{"formula": "hexagonal MgY2N", "sg": "P6_3/mmc, hexagonal", "case": "Cd substitutional on Mg (CdMg), site fraction 1/8", "xc": "r²SCAN", "DOS within ~0.4 eV of E_F [states/eV per atom]": 0.814}
{"formula": "monoclinic ordered La4WTe2Se0.5S0.5", "sg": "C2/m, monoclinic", "case": "at the lattice parameters of La8Sb2Te4SeS", "xc": "GGA-PBEsol", "DOS within ~0.4 eV of E_F [states/eV per atom]": 0.869, "Voigt–Reuss–Hill shear modulus [GPa]": 24.51, "Young's modulus E in the Hill approximation [GPa]": 63.27, "ν (Hill average)": 0.291, "polycrystalline longitudinal sound velocity [km s⁻¹]": 3.448, "S-wave velocity of the polycrystalline material [km s⁻¹]": 1.873}
{"formula": "orthorhombic Rh5Sn", "sg": "Cmmm, orthorhombic", "xc": "HSE", "DOS within ~0.4 eV of E_F [states/eV per atom]": 0.760}
{"formula": "tetragonal Sr2Pd4ZnGe3", "sg": "P-4m2, tetragonal", "xc": "HSE03", "DOS within ~0.4 eV of E_F [states/eV per atom]": 0.442}
{"formula": "monoclinic La2AgSi", "sg": "P2_1/m, monoclinic", "case": "neutral missing Ag atom (VAg), 32-atom host supercell", "xc": "HSE", "DOS within ~0.4 eV of E_F [states/eV per atom]": 0.767}
{"formula": "hexagonal V4NiGaC2", "sg": "P-6m2, hexagonal", "xc": "DFT-LDA", "DOS within ~0.4 eV of E_F [states/eV per atom]": 0.619}
{"formula": "γ-Nb4N3", "case": "Co substitutional on Nb (CoNb) (4-fold site), 12.5% Co substitution", "xc": "r²SCAN", "DOS within ~0.4 eV of E_F [states/eV per atom]": 0.424, "spin polarization P close to the Fermi level [%]": -3.55, "net magnetic moment of the simulation cell (spin only) [μB]": 1.737, "max. atomic spin moment m_s [μB]": 1.704}
{"formula": "rhombohedral Fe2O3", "sg": "R-3c, rhombohedral", "xc": "GGA-PBEsol", "remark": "doubtful: the cells may be in different spin or electronic states, so their differences needn't come from the stated change", "DOS within ~0.4 eV of E_F [states/eV per atom]": 0.743}